Computed values

amorphous O63.64La18.18Si18.18, hydrogen interstitial defect, arithmetic mean over sites | HSE06 (remark: this method failed its lab check; a learned potential made the glass) | effective correlation energy U for charge state 0 -2.98 eV
ZrPt2S6 [No. 12] | r2SCAN+D3(BJ) | density ρ 6.061 g/cm^3 | average nearest-neighbour interatomic distance 2.410 Å | length of lattice vector a 11.73 Å | lattice constant b 3.578 Å | lattice parameter c 9.838 Å | ∠(a, c) of the conventional cell 116.6 °
FeV2Se4 [No. 8] | r²SCAN | mean phonon frequency ⟨ω⟩ for Fe atoms 156 1/cm | mean phonon frequency ⟨ω⟩ for V atoms 195 1/cm | mean phonon frequency ⟨ω⟩ for Se atoms 156 1/cm
beta-SnS [No. 63] | r2SCAN+rVV10 | formation energy from the elements -0.50 eV/atom; vs measured: SnS (Pnma): formation enthalpy = -25 kcal/mol (298 K)